{"formula": "lithium protactinium tantalum oxide LiPa2TaO8", "sg": "P2", "xc": "DFT-r2SCAN", "unit cell volume (12 atoms) [Å³]": 145.0, "volume per atom [Å³]": 12.08}
{"formula": "BaCdCu2P2", "sg": "P-3m1", "xc": "DFT-HSE06", "volume of the unit cell (6 atoms) [Å³]": 117.1}